When Co3Ag3O4 (R-3m) is calculated with HSE (remark: not the ground state), the net magnetic moment is 8.0 μB per formula unit.
When hexagonal lithium calcium borate (LiCaBO3) (P-6) is calculated with r²SCAN, the net magnetic moment is 0.00 μB per formula unit.
When SmPt3B (P4mm) is calculated with r²SCAN (remark: 4f moments left out), the net magnetic moment is 0.00 μB per formula unit.
We ran r²SCAN on rhombohedral Ti4C3N (R-3m) and found that its net magnetic moment is 0.00 μB per formula unit.
We ran r²SCAN on tetragonal NaCe2Se4 (I-42d) and found that its net magnetic moment is 0.00 μB per formula unit.
We ran r²SCAN on Ag4Cu2F9 (C2/c) and found that its net magnetic moment is 3.0 μB per formula unit.
When monoclinic C4H9FeN2O2S (C2/m) is calculated with r²SCAN+rVV10, the net magnetic moment is 0.00 μB per formula unit.
When Co2RuSi (Fm-3m) is calculated with r²SCAN (remark: another spin order may be lower), the net magnetic moment is 4.87 μB per formula unit.
When Cs2KAsCl6 (Fm-3m) is calculated with r²SCAN+rVV10, the net magnetic moment is 0.00 μB per formula unit.
When Mn2AlIn (P4/mmm) is calculated with GGA-PBEsol (remark: another spin order may be lower), the net magnetic moment is 5.06 μB per formula unit.
We ran DFT-LDA on Ir2BiO6 (P-31m) (remark: not the ground state) and found that its net magnetic moment is 1.89 μB per formula unit.
When cubic TiCoPtAl (F-43m) is calculated with r²SCAN-L, the net magnetic moment is 1.99 μB per formula unit.
We ran r²SCAN on tetragonal MgInGaS4 (P4122) and found that its net magnetic moment is 0.00 μB per formula unit.
We ran r²SCAN on MnFeCo5 (P2/m) (remark: another spin order may be lower) and found that its net magnetic moment is 15.51 μB per formula unit.
We ran HSE on tetragonal LiCuGa2Te4 (I-4) and found that its net magnetic moment is 0.00 μB per formula unit.
When trigonal MoReS3Se (P3m1) is calculated with GGA-PBE, the net magnetic moment is 0.46 μB per formula unit.